## cubic CdTe(110) grown on tetragonal HgCdTe2(112) [zincblende (110)], lattice match 3
r2SCAN+rVV10 with HSE06 band edges results
remark: not checked against measurements
barrier height for holes going from the film to the substrate: -0.21 eV
barrier height for electrons going from the substrate to the film: 0.64 eV

## cubic Bi2Sn2O7(110) grown on trigonal Te(10-10)
r2SCAN+rVV10 with HSE06 band edges results
barrier height for holes going from the film to the substrate: -2.21 eV

## F-43m InP(110) on Fd-3m Lu2Ti2O7(110)
r2SCAN+rVV10 with HSE06 band edges results
barrier height for holes going from the film to the substrate: 2.73 eV
barrier height for electrons going from the substrate to the film: -0.157 eV

## Fm-3m MgS(100) on F-43m AlSb(110)
r2SCAN+rVV10 with HSE06 band edges results
barrier height for holes going from the film to the substrate: -1.57 eV
barrier height for electrons going from the substrate to the film: 0.71 eV

## cubic BaSnO3(100) grown on TiO2(100) [P42/mnm]
r2SCAN+rVV10 with HSE06 band edges results
barrier height for holes going from the film to the substrate: -1.12 eV
barrier height for electrons going from the substrate to the film: -1.91 eV

## cubic BeSe(110) grown on rhombohedral LaAlO3(01-12), lattice match 3
r2SCAN+rVV10 with HSE06 band edges results
barrier height for holes going from the film to the substrate: 0.912 eV
barrier height for electrons going from the substrate to the film: -0.996 eV

## cubic SrS(100) grown on cubic CaO(100)
r2SCAN+rVV10 with HSE06 band edges results
barrier height for holes going from the film to the substrate: 0.524 eV
barrier height for electrons going from the substrate to the film: -1.37 eV

## cubic Li2Se(110) grown on monoclinic InGa3N4(010) [wurtzite (11-20)]
r2SCAN+rVV10 with HSE06 band edges results
barrier height for holes going from the film to the substrate: -0.26 eV
barrier height for electrons going from the substrate to the film: 1.23 eV

## tetragonal AlInAs2(100) [zincblende (110)] grown on cubic ZnSe(110)
r2SCAN+rVV10 results
remark: not checked against measurements
barrier height for holes going from the film to the substrate: 0.83 eV
barrier height for electrons going from the substrate to the film: 0.18 eV

## orthorhombic MgB4(100) grown on rhombohedral MoS2(0001)
r2SCAN+rVV10 with HSE06 band edges results
barrier height for holes going from the film to the substrate: 1.56 eV
barrier height for electrons going from the substrate to the film: 0.820 eV

## cubic Si(110) grown on orthorhombic MgSiN2(010)
r2SCAN+rVV10 with HSE06 band edges results
barrier height for holes going from the film to the substrate: 2.74 eV
barrier height for electrons going from the substrate to the film: -1.73 eV

## trigonal SnS2(0001) grown on hexagonal InN(11-20), lattice match 3
r2SCAN+rVV10 with HSE06 band edges results
barrier height for holes going from the film to the substrate: -1.34 eV
barrier height for electrons going from the substrate to the film: 0.262 eV

## monoclinic ZnAs2(100) grown on monoclinic As2Te3(001)
r2SCAN+rVV10 with HSE06 band edges results
barrier height for holes going from the film to the substrate: 0.0821 eV
barrier height for electrons going from the substrate to the film: 0.297 eV

## rock-salt MgO(100) grown on hexagonal AlN(10-10)
HSE06 results
remark: this method missed its lab check
barrier height for holes going from the film to the substrate: -1.10 eV
barrier height for electrons going from the substrate to the film: -0.05 eV
measured: the interface of AlN with MgO: valence band offset = 0.2 eV (AlN's edge is the higher, film, XPS), conduction band offset = 1.5 eV (MgO's edge is the higher, film, XPS)

## tetragonal ThOTe(001) grown on cubic InP(100)
r2SCAN+rVV10 with HSE06 band edges results
barrier height for holes going from the film to the substrate: -0.353 eV
barrier height for electrons going from the substrate to the film: -1.19 eV

## F-43m AlAs(110) on P-4m2 AlGaAs2(100) [zincblende (110)]
r2SCAN+rVV10 results
remark: not checked against measurements
barrier height for holes going from the film to the substrate: -0.26 eV
barrier height for electrons going from the substrate to the film: 0.04 eV